DFT results

With r2SCAN, we obtain for Sr3Cu8Sn4 (P63mc) a volume per atom of 19.6 Å^3/atom.